formula, space group, experiment, method, heat of formation [eV atom⁻¹]
ScZrPd2, P4/mmm, -, DFT (r2SCAN), -0.74
Bi4Pt3, "R-3m, rhombohedral", -, r²SCAN+D4, -0.20
Ti5WZn2, "I4/mmm, tetragonal", -, PET-MAD-S 1.6 (machine-learned potential), -0.12
CsKSnZn, "P2_1/m, monoclinic", -, DFT (r2SCAN), -0.26
Pd2ZrIn, Fm-3m, -, revTPSS, -0.74
AuCaSbSr, "P4/nmm, tetragonal", -, r²SCANh, -1.05
beta-MgMoO4, -, "formation enthalpy -1401.2 kJ/mol, or -2.4205 eV/atom (298 K)", HSEsol, -2.35
AlF6Rh, "R-3, rhombohedral", -, DFT (r2SCAN), -2.80
Cs3S6Tb2U, "C2/m, monoclinic", -, r²SCAN+rVV10, -2.03
Sr2Cd3ZnGa4, P-4m2, -, hybrid DFT (HSE06), -0.31
Ba2InNbO6, "Fm-3m, cubic", -, DFT (r2SCAN), -2.95
Y3Ni6Al2, Im-3m, -, DFT (r2SCAN), -0.53
N8Si6Sr, "Imm2, orthorhombic", -, DFT (r2SCAN), -1.29
MgGeTe2, R-3m, -, DFT (PBEsol), -0.43
Al6Ba5, "P-6m2, hexagonal", -, PET-OMat-S (machine-learned potential), -0.21
BIr2, "Fdd2, orthorhombic", -, DFT (r2SCAN), -0.12
InRhO3, Pnma, -, DFT (r2SCAN), -1.33
N5O2Sc7, "C2/m, monoclinic", -, DFT (r2SCAN), -2.55
Ce2HfNa3S6, "C2/m, monoclinic", -, DFT (r2SCAN), -1.92
LuPt2Sb2Sc, "P-4m2, tetragonal", -, DFT (r2SCAN), -1.30
Ga2HfMnNi4, "R-3m, rhombohedral", -, DFT (r2SCAN), -0.44
Sc2SSe2, R3m, -, vdW-DF2, -1.83
Ba2CaSbO6, R-3, -, DFT (r2SCAN), -2.54
BiInSeS2, Pnma, -, vdW-DF-cx, -0.49